| Formula | Symmetry | Case | Method | Result |
|---|---|---|---|---|
| 4H-SiC | - | Si-site Ge complexed with Si-site vanadium | DFT-r2SCAN | E_b (energy cost of separating the pair) for (Ge_{Si}–V_{Si}) (q = +1) from Ge_{Si} (q = 0) + V_{Si} (q = +1) 0.02 eV; E_b (energy cost of separating the pair) for (Ge_{Si}–V_{Si}) (q = 0) from Ge_{Si} (q = 0) + V_{Si} (q = 0) 0.01 eV; E_b (energy cost of separating the pair) for (Ge_{Si}–V_{Si}) (q = -1) from Ge_{Si} (q = 0) + V_{Si} (q = -1) -0.03 eV |
| Sr2IrNbO6 | C2/m | electrons | HSE06+SOC | thermoelectric power (TEP) at 600 K with doping of 1e+18 per cubic centimetre -678 uV/K; thermoelectric power (TEP) at 600 K with doping of 1e+19 per cubic centimetre -480 uV/K; thermoelectric power (TEP) at 600 K with doping of 1e+20 per cubic centimetre -284 uV/K; thermoelectric power (TEP) at 600 K with doping of 1e+21 per cubic centimetre -100 uV/K |
| tetragonal Sr2FeCrAsO3 | P4/nmm | - | r²SCAN shifted to the HSE06 gap | n(0) 2.75; high-frequency dielectric constant ε_∞ 7.59; refractive index at a wavelength of 589 nm 3.37; long-wavelength birefringence 0.337; optical birefringence at 589 nm 0.676; photon energy at which the direct absorption coefficient reaches 1 μm⁻¹ 1.29 eV |
| orthorhombic Ca2Si | - | point defect Li_{Ca}, 4c site at fractional coordinates (0.15, 0.25, 0.58), growth optimized for forming this defect | r²SCAN with HSE06 band edges | formation energy ΔE_f with the Fermi level at the center of the bandgap 0.32 eV |